GeNbO$_{4}$ in C2/m by DFT-r2SCAN => E$_{form}$ -2.31 eV atom⁻¹
InAl5P4Sb2 in P3m1 by PET-MAD-S 1.6 (machine-learned potential) => E$_{form}$ -0.45 eV atom⁻¹
AgGa$_{2}$In$_{8}$ in Immm by DFT-r2SCAN => E$_{form}$ 0.06 eV atom⁻¹
Sn2Ge3Si3 in Cm by DFT-HSE06 => E$_{form}$ 0.08 eV atom⁻¹